triclinic Mo$_{4}$Ag (#2); PBEsol+DMFT; Sommerfeld coefficient γ: 12.805 mJ/(mol K²)
monoclinic Ba$_{2}$SrIn$_{2}$As$_{4}$ (#12); r2SCAN+rVV10; S$_{vib}$ at 50 K: 62.1 J/(mol K); S$_{vib}$ at 100 K: 162.0 J/(mol K); S$_{vib}$ at 200 K: 297.9 J/(mol K); S$_{vib}$ at 298 K: 383.4 J/(mol K); S$_{vib}$ at 600 K: 538.2 J/(mol K); S$_{vib}$ at 1000 K: 652.5 J/(mol K)
ScFe6Sn4Ge2 (P6/mmm); r2SCAN meta-GGA; ΔE$_{hull}$: 39 meV atom⁻¹; cohesive energy of the solid: 4.19 eV/atom; density of states at the Fermi level: 0.40 per eV per atom; bare Sommerfeld coefficient: 12.2 mJ/(mol K²); ρ$_{calc}$: 8.04 g/cm³; formation energy per atom including spin-orbit coupling: -0.128 eV/atom
NaPrTe2 (Fd-3m); r2SCAN+rVV10; S$_{vib}$ at 50 K: 30.4 J/(mol K); S$_{vib}$ at 100 K: 78.0 J/(mol K); S$_{vib}$ at 200 K: 140.0 J/(mol K); S$_{vib}$ at 298 K: 178.8 J/(mol K); S$_{vib}$ at 600 K: 247.6 J/(mol K); S$_{vib}$ at 1000 K: 298.4 J/(mol K)
rhombohedral Ca$_{2}$MgPd$_{3}$ (#166); r2SCAN meta-GGA; ΔE$_{hull}$: 0.0 meV atom⁻¹; cohesive energy of the solid: 3.72 eV/atom; density of states at the Fermi level: 0.32 per eV per atom; bare Sommerfeld coefficient: 4.44 mJ/(mol K²); ρ$_{calc}$: 5.96 g/cm³
rhombohedral Ba$_{3}$YIrO$_{6}$ (#167); r2SCAN meta-GGA; heat capacity C$_{v}$ at 50 K: 55 J/(mol K); heat capacity C$_{v}$ at 100 K: 120 J/(mol K); heat capacity C$_{v}$ at 200 K: 198 J/(mol K); heat capacity C$_{v}$ at 298 K: 232 J/(mol K); heat capacity C$_{v}$ at 600 K: 263 J/(mol K); heat capacity C$_{v}$ at 1000 K: 270 J/(mol K)
rhombohedral HfZr$_{2}$Co$_{9}$ (#166); PBEsol+DMFT; Sommerfeld coefficient γ: 52.25 mJ/(mol K²)
tetragonal Au$_{2}$NiIn (#119), fixed Au$_{2}$AgIn cell; PBEsol+DMFT; Sommerfeld coefficient γ: 8.980 mJ/(mol K²)